Computed values

## PdPtIn2 (Fm-3m)
MACE-MPA-0 (machine-learned potential) results
unit cell volume: 287.9 Å³
number of formula units Z: 4

## Ca4CdCuO6 (C2/m)
PBEsol results
unit cell volume: 314.2 Å³
number of atoms in the cell: 24

## ordered Ba0.5Sr0.5O (R-3m)
PET-OMat-S (machine-learned potential) results
unit cell volume (hexagonal axes, 12 atoms): 237.7 Å³
volume per atom: 19.81 Å³

## Fr3HBr2 (P-3m1)
r2SCAN results
unit cell volume (6 atoms): 277.5 Å³

## SrCa7Nb16O32 (Cm)
r2SCANh results
unit cell volume: 1410 Å³
number of formula units Z: 2

## Na4Ti3Cr2O12 (P1)
PBE+U results
unit cell volume: 238.6 Å³
number of atoms in the cell: 21

## Sc6S5 (C2/m)
PBEsol results
unit cell volume (22 atoms): 397.1 Å³

## ScNiZn3Bi4 (Pm)
r2SCAN+rVV10 results
unit cell volume: 1679 Å³
number of atoms in the cell: 72

## K2ZnSn2Se6 (P4/ncc)
LAK results
unit cell volume (44 atoms): 1385 Å³

## Y6BiO12 (R-3)
HSE06 results
unit cell volume (hexagonal axes, 57 atoms): 788.3 Å³

## CaPtZn (F-43m)
r2SCAN results
unit cell volume (12 atoms): 267.7 Å³

## Lu4Ni3 (I-43d)
r2SCAN results
unit cell volume: 556.6 Å³
number of formula units Z: 4
volume per atom: 19.88 Å³

## CSe2 (Pa-3)
SCAN+rVV10 results
unit cell volume (12 atoms): 351.2 Å³

## Ti2RhNiAg2Al2 (F222)
vdW-DF3-opt2 results
unit cell volume: 972.4 Å³
number of formula units Z: 8

## Cd3Zn2Te5 (R3m)
HSE06 results
unit cell volume (hexagonal axes): 983.0 Å³
number of formula units Z: 3
volume per atom: 32.77 Å³

## BaPb2N2 (P-3m1)
HSE06 results
unit cell volume (5 atoms): 112.6 Å³

## NbWPt2Te8 (Pmm2)
rev-vdW-DF2 results
unit cell volume: 308.8 Å³
number of atoms in the cell: 12

## MgBe7Te8 (P213)
r2SCAN+rVV10 results
unit cell volume (64 atoms): 1513 Å³

## CaCoSi2O6 (C2/c)
PBE+U results
unit cell volume: 462.0 Å³
number of formula units Z: 4
volume per atom: 11.55 Å³

## Mn3Co3Si2 (R3m)
r2SCAN results
unit cell volume (hexagonal axes, Z = 3): 279.9 Å³
volume per atom: 11.66 Å³

## KZn15S15Cl (Pm)
r2SCANh results
unit cell volume: 658.6 Å³
number of atoms in the cell: 32
volume per atom: 20.58 Å³

## LaAu2Si2 (P4/nmm)
r2SCAN results
unit cell volume (Z = 2): 197.1 Å³

## Ti4Ge2AlPb (P2/m)
r2SCAN results
unit cell volume (8 atoms): 151.3 Å³

## MgCd2Sc6Pb3 (C2/m)
r2SCAN results
unit cell volume (Z = 2): 547.3 Å³